Formula, Space group, Case, Functional, Remark, Result
tetragonal Zr4MnIr3, I4/mmm, -, r²SCAN, -, electric field gradient (EFG) Vzz at zirconium nuclei -2.16 ×10²¹ V/m²; EFG asymmetry (Zr) 0.43; magnitude of CQ(Zr) 9.21 MHz; highest NQR transition frequency for Zr 2.67 MHz; electric field gradient (EFG) Vzz at manganese nuclei 0.26 ×10²¹ V/m²; EFG asymmetry (Mn) 0.00
monoclinic In2GaPAs2, Pm, "neutral point defect P_{As} (site 1 of 4), 24-atom supercell, referenced to the pure elements", r²SCAN, -, formation energy E_f 0.0 eV
a-Ge22Se16Te62, -, -, r2SCAN+rVV10, a learned potential made the glass, ρ 5.231 g cm⁻³; E 19.166 GPa; mean coordination number ⟨r⟩ 2.533; average distance between bonded atoms 2.633 Å; ΔE_form 0.017 eV atom⁻¹
Ti2ReO6, P21/c, -, r2SCAN+U, -, largest site-resolved magnetic moment 1.24 Bohr magnetons; Js 0.00 T; E(lowest non-FM order) − E(FM) -137.9 meV per magnetic atom
rhombohedral Ba2SrIn3Si3H3, R3, -, MACE-MPA-0 (machine-learned potential), -, formation energy from the elements -0.4 eV atom⁻¹
hexagonal Ta3C2P, P63/mmc, -, r²SCAN, -, ρλ product along the least favorable axis 19.4 ×10⁻¹⁶ Ω m²
monoclinic BaSr2Au2, P21/m, -, r²SCAN, -, C46 1.1 GPa
Rb2Au2ZrSe4, C222, -, r2SCAN+rVV10, -, occupation n_4p per Rb atom 6.0; barycentre of the filled part of the Rb 4p band referenced to the valence band edge Ev -11.19 eV; occupation n_5d per Au atom 9.6; barycentre of the filled part of the Au 5d band referenced to the valence band edge Ev -3.54 eV; occupation n_4d per Zr atom 3.0; occupation n_4p per Se atom 4.7
Cs5Tl9, P-62m, -, r²SCAN, -, electronic density of states at the Fermi level N(EF) 0.46 per eV per atom
beta-Ga2O3, -, Li_{Ga}-Li_{Ga}, HSE, Li_Ga–Li_Ga(-4) may not be converged; shallow levels aren't counted, q_min (most negative stable charge) -4 e
monoclinic HfZr4O, C2/c, -, r2SCAN+rVV10, -, formation energy from the elements -1.0 eV atom⁻¹
orthorhombic ZrGaSb, Fdd2, -, r²SCAN, -, cell volume per atom 21 A^3/atom
V4SiSb2, C2/c, -, r²SCAN, -, mean density of states in a window of roughly ±0.4 eV centred on EF 0.780 states/eV per atom
SrCaYAgSe4, P2/m, -, DD-r2SCANH, -, calculated bandgap energy 2.3 eV
tetragonal AlTaO4, I41md, point defect Fe_{Ta}, r2SCAN with HSE06 band edges, -, "no-phonon line energy for electron trapping by the defect in charge state -1 2.49 eV; reorganisation energy λ for electron capture by a centre of charge -1 1.25 eV; avg. phonon energy (e⁻ capture at q = -1) 80 meV; HR factor S, lower limit (e⁻ capture, charge state -1) 15.6; configuration-coordinate crossing-point barrier for electron capture by the -1 charge state 0.31 eV; Eem (radiative e⁻ capture, initial charge -1) 1.24 eV"
CrFeAs, F-43m, -, r²SCAN, -, log-log slope of magnetic moment versus volume 1.55; hydrostatic bulk modulus 73.6 GPa
t-ZrO2, -, "uniaxial [001] strain of +2%, laterally clamped", LDA, -, E_strained − E_unstrained 3.977 meV per atom; stress along the uniaxial loading direction (positive for tension) 6.469 GPa
tetragonal ZnMnGa4S8, P-4, calculated at 300 K, r²SCAN, -, "κL,a 10 W/(m K); lattice thermal conductivity along the b axis 10 W/(m K); lattice part of the thermal conductivity along c 14 W/(m K)"
Mg4RhAu, P4/mmm, -, PET-OMAD-S (machine-learned potential), -, formation energy from the elements -0.4 eV atom⁻¹
tetragonal SrCaLa2Rh, P4/mmm, -, r²SCAN, -, reflectivity (450 nm) 46 %; reflectivity (550 nm) 56 %; reflectivity (633 nm) 56 %; reflectivity (650 nm) 55 %
(001) orthorhombic TiCoP surface, Pnma, "outermost layer Ti, subsurface P", r²SCAN, -, average surface stress (fxx + fyy)/2 (positive in tension) 3.0 N/m
TiN(100) [Fm-3m]/HgCdO2(100) [C2/m] stack, -, -, r2SCAN+rVV10, this method failed a lab check: work of separation, ideal work of separation (W_sep) 1.78 J m-2
chalcopyrite AgGaSe2, I-42d, -, r2SCAN+rVV10, -, "electron density-of-states effective mass 0.10 m₀; effective density of states for electrons at T = 300 K 8.2e+17 per cm³; splitting between the lowest and second-lowest conduction bands 1.76 eV; hole eff. mass 0.55 m₀; m*_DOS,h 0.64 m₀; valence band effective density of states Nv at 300 K 1.3e+19 per cm³"
rhombohedral Tl3Sc3PaS8, R-3m, -, r2SCAN+rVV10, -, rms displacement of Tl along c at 298 K 0.156 Å; rms vibrational amplitude of thallium in a direction perpendicular to c at 298 K 0.160 Å; rms displacement of Sc along c at 298 K 0.110 Å; rms vibrational amplitude of scandium in a direction perpendicular to c at 298 K 0.087 Å; rms displacement of Pa along c at 298 K 0.120 Å; rms vibrational amplitude of protactinium in a direction perpendicular to c at 298 K 0.079 Å
rhombohedral ZrTi2Ni9, R-3m, -, r²SCAN, -, pressure dependence ∂νi/∂P of the highest-frequency vibration 2.8 cm-1/GPa; −d ln ω_max/d ln V 1.92; lowest mode gamma of vibrations at 50 cm-1 or higher 1.4; bulk modulus 203 GPa
Cu4GaTe5, R3m, -, r2SCAN+rVV10, -, Fermi-level density of states g(EF) in the presence of SOC 0.52 per eV per atom
La4BiAsTe2, P2/m, -, r2SCAN+rVV10, -, spectral width of the indefinite-permittivity range 0.00 eV; average imaginary part of the interband relative permittivity (800–2500 nm) 3.8
tetragonal FeCo2, I4/mmm, -, r²SCAN, -, imaginary part of the interband dielectric function at 3 eV 22; imaginary part of the interband dielectric function at 5 eV 4.6
trigonal Ti8C3Sb2N3, P-3m1, -, r²SCAN, -, Bader volume averaged over Ti sites 8.8 Å³; Bader volume averaged over C sites 13.0 Å³; Bader volume averaged over Sb sites 24.7 Å³; Bader volume averaged over N sites 11.9 Å³
Li3CeBi2Se6, C2/m, -, r²SCAN, -, magnetization M 0.1 Bohr magnetons per atom
orthorhombic Ta2ZrMoC4, Pmmm, -, HSE, -, calculated bandgap energy 0.0 eV
orthorhombic Mn6Co5Pt, Immm, -, r²SCAN, -, magnetization M 2.1 Bohr magnetons per atom